Simulation summary

With r²SCAN+U, we obtain for gamma-CoV$_{2}$O$_{6}$ (space group P-1) a cell volume V of 298.6 Å³, a number of atoms in the cell of 27 and a volume per atom of 11.06 Å³.